Simulation summary

- (001)-oriented Fe2Pd5 surface (space group C2/c), t_film = 3.5 Å: DFT (PBEsol) mean distance to the nearest neighbour 2.469 Å, distance between the film's outermost nuclei 2.879 Å, shortest distance between two atoms 2.375 Å
- Ta2Co3Cu (space group R-3m), [0001], [1-100] shear strain component = +6.75%: r2SCAN meta-GGA mean distance to the nearest neighbour 2.457 Å, shortest distance from Co to its first shell of neighbours 2.277 Å, longest distance from Co to its first shell of neighbours 2.393 Å